{"compound": "RaCoIO6", "space_group": "P312", "method": "DFT (r2SCAN)", "electron mass (in the ab plane) [m_e]": 1.8, "electron mass (along c) [m_e]": 6.8}
{"compound": "InGaSb (In content 62.5%)/In0.25Al0.75As0.4375Sb0.5625 heterostructure, (001) orientation, at the in-plane lattice constant of In0.25Al0.75Sb", "method": "HSE06 with spin–orbit coupling", "electron barrier from the first layer into the second [eV]": 0.452, "hole barrier from the first layer into the second [eV]": 0.471, "computed first layer's gap [eV]": 0.177, "computed second layer's gap [eV]": 1.10}
{"compound": "CaB2C6", "space_group": "Fmm2", "method": "r²SCAN's bands fitted to HSE06's (with spin-orbit coupling)", "band gap of the bands used, in HSE06 with spin-orbit coupling [eV]": 1.01}
{"compound": "pyrite-type PdSb2(111) on top of TiSi2(001) [Fddd]", "method": "r²SCAN+rVV10", "shortest distance across [Å]": 2.32}